Simulation summary

formula	symmetry	functional	result
FeNiIr6	P4/mmm, No. 123	DFT-r2SCAN	E above hull 77 meV/atom; cohesive energy per atom 6.50 eV per atom; DOS at E_F 0.98 per eV per atom; γ_band 18.40 mJ/(mol K²); ρ_calc 19.29 g/cc; formation enthalpy with spin-orbit coupling -0.009 eV per atom
SrCuAsF	P4/nmm, No. 129	DFT-r2SCAN	E above hull 18 meV/atom; cohesive energy per atom 4.31 eV per atom; DOS at E_F 0.35 per eV per atom; γ_band 3.32 mJ/(mol K²); ρ_calc 5.62 g/cc
ordered Sr2In0.5Al0.5	P-1, No. 2	DFT-r2SCAN	E above hull 59 meV/atom; cohesive energy per atom 2.45 eV per atom; DOS at E_F 0.42 per eV per atom; γ_band 2.94 mJ/(mol K²); ρ_calc 3.27 g/cc
CaCo4Sn12	Im-3, No. 204	DFT-r2SCAN	E above hull 141 meV/atom; cohesive energy per atom 3.49 eV per atom; DOS at E_F 0.54 per eV per atom; γ_band 21.4 mJ/(mol K²); ρ_calc 7.28 g/cc; formation enthalpy with spin-orbit coupling 0.044 eV per atom
SrZnP	Pnma, No. 62	DFT-r2SCAN	E above hull 124 meV/atom; cohesive energy per atom 3.04 eV per atom; DOS at E_F 0.38 per eV per atom; γ_band 2.67 mJ/(mol K²); ρ_calc 4.17 g/cc
Ra2NiCoS4	P4mm, No. 99	DFT-r2SCAN	E above hull 29 meV/atom; cohesive energy per atom 4.37 eV per atom; DOS at E_F 0.17 per eV per atom; γ_band 3.12 mJ/(mol K²); ρ_calc 6.01 g/cc; formation enthalpy with spin-orbit coupling -1.316 eV per atom
CaZr2Ir3	P4/mmm, No. 123	DFT-r2SCAN	E above hull 18 meV/atom; cohesive energy per atom 6.60 eV per atom; DOS at E_F 0.51 per eV per atom; γ_band 7.26 mJ/(mol K²); ρ_calc 11.78 g/cc; formation enthalpy with spin-orbit coupling -0.770 eV per atom
TiRu3Be8	P3m1, No. 156	DFT-r2SCAN	E above hull 43 meV/atom; cohesive energy per atom 4.96 eV per atom; DOS at E_F 0.39 per eV per atom; γ_band 11.2 mJ/(mol K²); ρ_calc 6.06 g/cc
MgAg5Au6	Cmmm	DFT-r2SCAN	E above hull 10 meV/atom; cohesive energy per atom 3.22 eV per atom; DOS at E_F 0.27 per eV per atom; γ_band 7.6 mJ/(mol K²); ρ_calc 13.94 g/cc; formation enthalpy with spin-orbit coupling -0.171 eV per atom
Ba8Si6Bi	Pbcn, No. 60	DFT-r2SCAN	E above hull 3 meV/atom; cohesive energy per atom 3.74 eV per atom; DOS at E_F 0.09 per eV per atom; γ_band 3.3 mJ/(mol K²); ρ_calc 4.63 g/cc; formation enthalpy with spin-orbit coupling -0.635 eV per atom
CaFe2Si2	I4/mmm	DFT-r2SCAN	E above hull 33 meV/atom; cohesive energy per atom 4.50 eV per atom; DOS at E_F 0.37 per eV per atom; γ_band 4.30 mJ/(mol K²); ρ_calc 4.37 g/cc
4H hexagonal perovskite BaCrO3	-	r2SCAN+U	E above hull 64 meV/atom; DOS at E_F 0.60 per eV per atom; γ_band 7.10 mJ/(mol K²); ρ_calc 6.13 g/cc
Ta3WB4	Pm, No. 6	DFT-r2SCAN	E above hull 0.0 meV/atom; cohesive energy per atom 7.84 eV per atom; DOS at E_F 0.25 per eV per atom; γ_band 4.72 mJ/(mol K²); ρ_calc 14.54 g/cc; formation enthalpy with spin-orbit coupling -0.764 eV per atom
YMg2Pd9	R-3m, No. 166	DFT-r2SCAN	E above hull 141 meV/atom; cohesive energy per atom 4.17 eV per atom; DOS at E_F 0.75 per eV per atom; γ_band 21.1 mJ/(mol K²); ρ_calc 8.79 g/cc
CaY3S4	I4/mmm, No. 139	DFT-r2SCAN	E above hull 12 meV/atom; cohesive energy per atom 5.59 eV per atom; DOS at E_F 0.35 per eV per atom; γ_band 6.56 mJ/(mol K²); ρ_calc 4.22 g/cc
Mg5Ga4	C2/m, No. 12	DFT-r2SCAN	E above hull 35 meV/atom; cohesive energy per atom 2.34 eV per atom; DOS at E_F 0.38 per eV per atom; γ_band 8.10 mJ/(mol K²); ρ_calc 3.69 g/cc